| Compound | Symmetry | Method | Result | lab value |
|---|---|---|---|---|
| CoCu | R-3m | r2SCAN meta-GGA | formation energy relative to the convex hull 70 meV atom⁻¹; atomisation energy per atom 4.24 eV/atom; Fermi-level density of states 0.46 per eV per atom; unrenormalized Sommerfeld coefficient γ0 2.18 mJ/(mol K²); density 9.18 g/cm3 | - |
| Sc6MnNi5 | Pmma | r2SCAN meta-GGA | formation energy relative to the convex hull 40 meV atom⁻¹; atomisation energy per atom 4.59 eV/atom; Fermi-level density of states 0.64 per eV per atom; unrenormalized Sommerfeld coefficient γ0 18.0 mJ/(mol K²); density 5.27 g/cm3 | - |
| Sc3Zr2N4 | C2/m, monoclinic | r2SCAN meta-GGA | formation energy relative to the convex hull 65 meV atom⁻¹; atomisation energy per atom 6.60 eV/atom; Fermi-level density of states 0.29 per eV per atom; unrenormalized Sommerfeld coefficient γ0 6.03 mJ/(mol K²); density 5.27 g/cm3 | - |
| MnFe2Ge3 | Cmmm, orthorhombic | r2SCAN meta-GGA | formation energy relative to the convex hull 54 meV atom⁻¹; atomisation energy per atom 4.07 eV/atom; Fermi-level density of states 0.43 per eV per atom; unrenormalized Sommerfeld coefficient γ0 6.00 mJ/(mol K²); density 7.23 g/cm3 | - |
| Fr3MnH6 | Fm-3m | r2SCAN meta-GGA | formation energy relative to the convex hull 46 meV atom⁻¹; Fermi-level density of states 0.21 per eV per atom; unrenormalized Sommerfeld coefficient γ0 4.9 mJ/(mol K²); density 5.71 g/cm3; ΔHf (incl. SOC) -0.148 eV/atom | - |
| NaLi4Cu3F12 | Im-3 | r2SCAN meta-GGA | formation energy relative to the convex hull 27 meV atom⁻¹; atomisation energy per atom 3.93 eV/atom; Fermi-level density of states 0.76 per eV per atom; unrenormalized Sommerfeld coefficient γ0 36.0 mJ/(mol K²); density 3.92 g/cm3 | - |
| Hf2IrCu | Fm-3m | r2SCAN meta-GGA | formation energy relative to the convex hull 61 meV atom⁻¹; atomisation energy per atom 6.54 eV/atom; Fermi-level density of states 0.65 per eV per atom; unrenormalized Sommerfeld coefficient γ0 6.16 mJ/(mol K²); density 14.84 g/cm3; ΔHf (incl. SOC) -0.613 eV/atom | - |
| Y2Fe3CoSi4 | P-4m2, tetragonal | r2SCAN meta-GGA | formation energy relative to the convex hull 23 meV atom⁻¹; atomisation energy per atom 5.16 eV/atom; Fermi-level density of states 0.49 per eV per atom; unrenormalized Sommerfeld coefficient γ0 11.6 mJ/(mol K²); density 5.67 g/cm3 | - |
| Gd3CO2 | Immm, orthorhombic | r2SCAN meta-GGA | formation energy relative to the convex hull 0.0 meV atom⁻¹; atomisation energy per atom 6.50 eV/atom; Fermi-level density of states 0.19 per eV per atom; unrenormalized Sommerfeld coefficient γ0 2.64 mJ/(mol K²); density 9.26 g/cm3 | - |
| Ta4Nb4Pt | I4/mmm, tetragonal | r2SCAN meta-GGA | formation energy relative to the convex hull 0.0 meV atom⁻¹; atomisation energy per atom 7.26 eV/atom; Fermi-level density of states 0.72 per eV per atom; unrenormalized Sommerfeld coefficient γ0 15.30 mJ/(mol K²); density 13.53 g/cm3; ΔHf (incl. SOC) -0.234 eV/atom | - |
| Ba2InSn3 | Cm | r2SCAN meta-GGA | formation energy relative to the convex hull 25 meV atom⁻¹; atomisation energy per atom 3.38 eV/atom; Fermi-level density of states 0.43 per eV per atom; unrenormalized Sommerfeld coefficient γ0 6.06 mJ/(mol K²); density 5.77 g/cm3; ΔHf (incl. SOC) -0.677 eV/atom | - |
| Sr8Fe8O23 | I4/mmm, tetragonal | r2SCAN+U | formation energy relative to the convex hull 2 meV atom⁻¹; Fermi-level density of states 0.07 per eV per atom; unrenormalized Sommerfeld coefficient γ0 6.2 mJ/(mol K²); density 5.47 g/cm3 | - |
| ScVZn4 | F-43m | r2SCAN meta-GGA | formation energy relative to the convex hull 0.0 meV atom⁻¹; atomisation energy per atom 2.74 eV/atom; Fermi-level density of states 0.32 per eV per atom; unrenormalized Sommerfeld coefficient γ0 4.56 mJ/(mol K²); density 6.46 g/cm3 | - |
| KBi2Cl8 | Cmmm | r2SCAN+rVV10 | formation energy relative to the convex hull 51 meV atom⁻¹; atomisation energy per atom 2.81 eV/atom; Fermi-level density of states 0.04 per eV per atom; unrenormalized Sommerfeld coefficient γ0 1.1 mJ/(mol K²); density 4.06 g/cm3; ΔHf (incl. SOC) -1.224 eV/atom | - |
| SrLa8Ir5 | C2/m, monoclinic | r2SCAN meta-GGA | formation energy relative to the convex hull 15 meV atom⁻¹; atomisation energy per atom 5.59 eV/atom; Fermi-level density of states 0.75 per eV per atom; unrenormalized Sommerfeld coefficient γ0 24.6 mJ/(mol K²); density 7.58 g/cm3; ΔHf (incl. SOC) -0.633 eV/atom | - |
| CaRuIrB2 | I-4m2, tetragonal | r2SCAN meta-GGA | formation energy relative to the convex hull 38 meV atom⁻¹; atomisation energy per atom 6.14 eV/atom; Fermi-level density of states 0.29 per eV per atom; unrenormalized Sommerfeld coefficient γ0 3.45 mJ/(mol K²); density 7.65 g/cm3; ΔHf (incl. SOC) -0.554 eV/atom | - |
| VNi5 | Cmmm, orthorhombic | r2SCAN meta-GGA | formation energy relative to the convex hull 23 meV atom⁻¹; atomisation energy per atom 4.78 eV/atom; Fermi-level density of states 1.06 per eV per atom; unrenormalized Sommerfeld coefficient γ0 15.06 mJ/(mol K²); density 8.90 g/cm3 | - |
| Ba4BiTe3 | Pm-3m, cubic | r2SCAN+rVV10 | formation energy relative to the convex hull 94 meV atom⁻¹; atomisation energy per atom 4.14 eV/atom; Fermi-level density of states 0.39 per eV per atom; unrenormalized Sommerfeld coefficient γ0 7.28 mJ/(mol K²); density 5.42 g/cm3; ΔHf (incl. SOC) -1.793 eV/atom | - |
| ScAg2Zn | Fm-3m, cubic | r2SCAN meta-GGA | formation energy relative to the convex hull 64 meV atom⁻¹; atomisation energy per atom 3.03 eV/atom; Fermi-level density of states 0.58 per eV per atom; unrenormalized Sommerfeld coefficient γ0 5.44 mJ/(mol K²); density 7.78 g/cm3 | - |
| Zr5MoRh4 | P4/mmm | r2SCAN meta-GGA | formation energy relative to the convex hull 42 meV atom⁻¹; atomisation energy per atom 6.26 eV/atom; Fermi-level density of states 0.68 per eV per atom; unrenormalized Sommerfeld coefficient γ0 16.0 mJ/(mol K²); density 8.98 g/cm3 | - |
| HfRh4In3 | I4/mmm, tetragonal | r2SCAN meta-GGA | formation energy relative to the convex hull 0.0 meV atom⁻¹; atomisation energy per atom 5.12 eV/atom; Fermi-level density of states 0.37 per eV per atom; unrenormalized Sommerfeld coefficient γ0 7.04 mJ/(mol K²); density 11.72 g/cm3; ΔHf (incl. SOC) -0.705 eV/atom | - |
| Y3HfFe8 | R3m, rhombohedral | r2SCAN meta-GGA | formation energy relative to the convex hull 55 meV atom⁻¹; atomisation energy per atom 4.69 eV/atom; Fermi-level density of states 0.62 per eV per atom; unrenormalized Sommerfeld coefficient γ0 17.4 mJ/(mol K²); density 7.71 g/cm3; ΔHf (incl. SOC) -0.021 eV/atom | - |
| Ca2Ag3GaGe4 | P-4m2, tetragonal | r2SCAN meta-GGA | formation energy relative to the convex hull 82 meV atom⁻¹; atomisation energy per atom 3.39 eV/atom; Fermi-level density of states 0.25 per eV per atom; unrenormalized Sommerfeld coefficient γ0 5.8 mJ/(mol K²); density 6.22 g/cm3 | - |
| CuPt3O8 | R-3m, rhombohedral | r2SCAN+U+rVV10 | formation energy relative to the convex hull 122 meV atom⁻¹; Fermi-level density of states 0.01 per eV per atom; unrenormalized Sommerfeld coefficient γ0 0.2 mJ/(mol K²); density 9.32 g/cm3; ΔHf (incl. SOC) -0.568 eV/atom | - |
| EuNi12B6 | R-3m | r2SCAN meta-GGA | formation energy relative to the convex hull 0.0 meV atom⁻¹; atomisation energy per atom 5.38 eV/atom; Fermi-level density of states 0.54 per eV per atom; unrenormalized Sommerfeld coefficient γ0 24.3 mJ/(mol K²); density 8.03 g/cm3 | density = 7.84 g/cm³ (SrNi12B6 type, calculated from unit cell, X-ray diffraction) |
| VAu2 | Immm, orthorhombic | r2SCAN meta-GGA | formation energy relative to the convex hull 0.0 meV atom⁻¹; atomisation energy per atom 4.01 eV/atom; Fermi-level density of states 0.44 per eV per atom; unrenormalized Sommerfeld coefficient γ0 3.09 mJ/(mol K²); density 14.76 g/cm3; ΔHf (incl. SOC) -0.192 eV/atom | - |
| Rb5Ge2O6 | C2/c, monoclinic | r2SCAN meta-GGA | formation energy relative to the convex hull 129 meV atom⁻¹; atomisation energy per atom 3.87 eV/atom; Fermi-level density of states 0.12 per eV per atom; unrenormalized Sommerfeld coefficient γ0 3.6 mJ/(mol K²); density 3.74 g/cm3 | - |
| La2PdN | Cmcm, orthorhombic | r2SCAN meta-GGA | formation energy relative to the convex hull 56 meV atom⁻¹; atomisation energy per atom 5.32 eV/atom; Fermi-level density of states 0.50 per eV per atom; unrenormalized Sommerfeld coefficient γ0 4.72 mJ/(mol K²); density 7.54 g/cm3 | - |
| Ca4Ir8As7 | P21/m, monoclinic | r2SCAN meta-GGA | formation energy relative to the convex hull 0.0 meV atom⁻¹; atomisation energy per atom 5.22 eV/atom; Fermi-level density of states 0.42 per eV per atom; unrenormalized Sommerfeld coefficient γ0 19.0 mJ/(mol K²); density 10.43 g/cm3; ΔHf (incl. SOC) -0.711 eV/atom | - |
| Ba2Zn3Ga4Al | P-4m2, tetragonal | r2SCAN meta-GGA | formation energy relative to the convex hull 22 meV atom⁻¹; atomisation energy per atom 2.74 eV/atom; Fermi-level density of states 0.34 per eV per atom; unrenormalized Sommerfeld coefficient γ0 8.0 mJ/(mol K²); density 5.86 g/cm3 | - |
| WMoNiB2 | Imm2, orthorhombic | r2SCAN meta-GGA | formation energy relative to the convex hull 0.0 meV atom⁻¹; atomisation energy per atom 6.61 eV/atom; Fermi-level density of states 0.32 per eV per atom; unrenormalized Sommerfeld coefficient γ0 3.75 mJ/(mol K²); density 11.7 g/cm3; ΔHf (incl. SOC) -0.474 eV/atom | - |
| Tb2Ni12P7 | P-6, hexagonal | r2SCAN meta-GGA | formation energy relative to the convex hull 0.0 meV atom⁻¹; Fermi-level density of states 0.47 per eV per atom; unrenormalized Sommerfeld coefficient γ0 23.1 mJ/(mol K²); density 8.02 g/cm3 | - |